First-principles data

compound	space group	case	theory	E_m (3D) [eV]
3R-tantalum diselenide	-	selenium diffusion via vacancies, ion charge: -2, path: the easiest that leads in all three directions	r2SCAN+rVV10 on a learned potential's paths	3.11
NiRh4	I4/m	Rh migration by the vacancy mechanism, path: the easiest that leads in all three directions	r2SCAN on a learned potential's paths	1.47